Computed values

famatinite-type Cu3AsSe4; r2SCAN meta-GGA; average vibrational frequency of the copper atoms: 127 cm^-1; average vibrational frequency of the arsenic atoms: 169 cm^-1; average vibrational frequency of the selenium atoms: 147 cm^-1
strontium scandate (Fd-3m, #227); r2SCAN meta-GGA; average vibrational frequency of the strontium atoms: 160 cm^-1; average vibrational frequency of the scandium atoms: 269 cm^-1; average vibrational frequency of the oxygen atoms: 401 cm^-1